Calculated properties

Task: estimate the r2SCAN+U result for MnP<sub>2</sub>O<sub>6</sub> (manganese(II) metaphosphate) (space group C2/c).
Answer: Δa/a<sub>0</sub> in percent at a ΔV/V<sub>0</sub> of 1% 0.56, relative change in lattice constant b (%) for a volume expansion of 1% 0.15 and linear strain along c (%) per 1% increase in volume 0.37

Task: estimate the r2SCAN with HSE06 band edges result for an oxygen vacancy defect (VO) in In<sub>6</sub>MoO<sub>12</sub> (space group R-3) (site 18f at 0.02 0.18 0.88, in the growth that favours it most) (remark: further charges may be stable).
Answer: defect formation energy E^f for a mid-gap Fermi level -1.38 eV

Q: What does r2SCAN meta-GGA give for La<sub>2</sub>IrCuAs<sub>2</sub>O<sub>2</sub> (space group P-4m2) (remark: has imaginary modes; without LO-TO splitting)?
A: The highest-frequency Γ mode without LO–TO splitting is 410 cm^-1.

Task: estimate the r2SCAN meta-GGA result for SrRhC<sub>2</sub> (space group Amm2).
Answer: strontium electric field gradient (V<sub>zz</sub>) -4.85 ×10²¹ V/m², η of the EFG at Sr 0.29, Sr quadrupolar coupling constant C<sub>Q</sub> (absolute value) 35.7 MHz, highest-frequency Sr NQR line 5.92 MHz, rhodium electric field gradient (V<sub>zz</sub>) 8.17 ×10²¹ V/m² and η of the EFG at Rh 0.94

Q: What does r2SCAN+rVV10 give for C2H8ONI (space group P-1)?
A: The conduction-band effective mass at 14° to the b direction is 0.53 m_0, the effective electron mass at 30° to the a* axis is 0.57 m_0 and the electron effective mass at 16° from the normal to the ab plane is 1.1 m_0.

Q: What does r2SCAN+rVV10 give for KGdZnSe<sub>3</sub> (space group Cmcm)?
A: The magnetic transition temperature (MFA) is 8.0 K, the paramagnetic Curie–Weiss temperature is -8.0 K, the bandwidth of spin-wave excitations is 0.59 meV and the max. magnon speed is 0.34 km s⁻¹.

Q: What does r2SCAN+rVV10 give for In2SnS5 (space group P1)?
A: The conduction-band density-of-states effective mass is 0.29 m_0, the effective density of states in the conduction band at 300 K is 3.9e+18 per cm³, the energy separation to the next conduction band is 1.26 eV, the m<sub>h</sub> is 1.5 m_0, the hole DOS effective mass is 2.6 m_0 and the effective DOS N<sub>v</sub> (T = 300 K) is 1e+20 per cm³.

Q: What does r2SCAN+rVV10 give for C<sub>15</sub>H<sub>11</sub>NO<sub>2</sub>S<sub>6</sub> (space group P-1)?
A: The N 2p orbital occupancy per atom is 3.2, the band center ε_2p − E<sub>VBM</sub> of occupied N states is -4.53 eV, the S 3p orbital occupancy per atom is 3.8 and the band center ε_3p − E<sub>VBM</sub> of occupied S states is -4.72 eV.

Task: estimate the r2SCAN meta-GGA result for Ti5NiSn2 (space group Pm).
Answer: Ti 3d PDOS at E<sub>F</sub> (states/eV/Ti atom) 0.60, Ni 3d PDOS at E<sub>F</sub> (states/eV/Ni atom) 0.41, Sn 5s PDOS at E<sub>F</sub> (states/eV/Sn atom) 0.008 and Sn 5p PDOS at E<sub>F</sub> (states/eV/Sn atom) 0.11

Task: estimate the r2SCAN with HSE06's shift result for amorphous Bi61Al15Ti13Ge11 oxide (remark: a learned potential made the glass).
Answer: calculated optical gap E<sub>opt</sub> from Tauc extrapolation 3.527 eV and index of refraction at 633 nm 2.253

Task: estimate the r2SCAN meta-GGA result for Pd<sub>6</sub>AuIn<sub>2</sub> (space group C2/m).
Answer: average QTAIM charge of Pd -0.23 e, average QTAIM charge of Au -0.31 e and average QTAIM charge of In 0.83 e

Task: estimate the r2SCAN+rVV10 result for Cl5K2MgRb (space group Immm).
Answer: hull distance 16 meV per atom, atomisation energy per atom 3.51 eV per atom and ρ 2.38 g cm⁻³

Q: What does r2SCAN meta-GGA give for Bi3ScO6 (space group P21/c)?
A: The conduction-band density-of-states effective mass is 0.57 m_0, the effective density of states in the conduction band at 300 K is 1.1e+19 per cm³, the energy separation to the next conduction band is 0.22 eV, the m<sub>h</sub> is 1.3 m_0, the hole DOS effective mass is 2.2 m_0 and the effective DOS N<sub>v</sub> (T = 300 K) is 8.1e+19 per cm³.

Q: What does r2SCAN+rVV10 give for I4/mcm AgAuF4(112) on P21/m PbTi3O7(001)?
A: The work of interfacial separation is 0.847 J/m², the shortest distance across the interface is 2.18 angstrom and the interface dipole potential is 0.215 eV.

Q: What does HSE06 hybrid DFT give for LuScN<sub>2</sub> (space group P3m1)?
A: The calculated band gap E<sub>g</sub> is 0.83 eV.

Q: What does r2SCAN meta-GGA give for BaCaPt<sub>2</sub> (space group P-6m2)?
A: The incompressibility is 60 GPa.

Task: estimate the r2SCAN meta-GGA result for TaNiAu<sub>2</sub> (space group P4mm).
Answer: ΔH<sub>f</sub> -0.07 eV per atom

Task: estimate the r2SCAN meta-GGA result for spinel LiTi2O4 (space group Fd-3m).
Answer: incompressibility 140 GPa

Q: What does HSE06, with r2SCAN's spin-orbit correction give for ZnGa2TeS3 (space group P2/m)?
A: The calculated bandgap of the photodiode absorber is 1.20 eV.

Q: What does r2SCAN+rVV10 give for K<sub>4</sub>HgP<sub>2</sub> (space group R-3m) (at 300 K)?
A: The intragranular κ<sub>lat</sub> along the a axis (grain size 100 nm) is 1.1 W/m-K, the intragranular κ<sub>lat</sub> along the b axis (grain size 100 nm) is 1.1 W/m-K and the κ<sub>L</sub> ∥ c (within one 100 nm grain) is 1.0 W/m-K.

Task: estimate the r2SCAN meta-GGA result for Cs3KHg2F8 (space group P-3m1).
Answer: calculated band gap E<sub>g</sub> 3.46 eV

Q: What does r2SCAN meta-GGA give for MgZr3Rh4 (space group R-3m)?
A: The DOS at the Fermi level is 0.76 per eV per atom.

Q: What does r2SCAN+rVV10 give for the (101) face of Rb<sub>2</sub>ZnSiO<sub>4</sub> (space group I-4) (remark: may be polar)?
A: The surface energy σ is 0.82 J/m².

Q: What does r2SCAN+rVV10 give for PdTe2 (space group Pnnm)?
A: The average QTAIM charge of Pd is -0.15 e and the average QTAIM charge of Te is 0.08 e.